compound	space group	functional	result
BeSeO4	No. 152	r²SCAN+rVV10	unit cell volume 204.1 Å³; number of formula units Z 3
CuSrTeF	No. 129	HSE06	unit cell volume 167.8 Å³; number of atoms in the cell 8; volume per atom 20.97 Å³
Si5C3	P-4m2	GFN1-xTB (tight binding)	unit cell volume (Z = 1) 114.4 Å³
Ni3Si	No. 194	PBEsol	unit cell volume (8 atoms) 83.12 Å³
SrBa2I6	No. 174	r²SCAN+rVV10	unit cell volume 363.2 Å³; number of formula units Z 1; volume per atom 40.36 Å³
CuAgAs2Te2	No. 31	PBE	cell volume V (12 atoms) 331.3 Å³
zinc-blende InP	No. 216	r2SCAN	unit cell volume 206.2 Å³; number of atoms in the cell 8
Sc2RhPt	P4/mmm	LDA	conventional cell volume (4 atoms) 65.34 Å³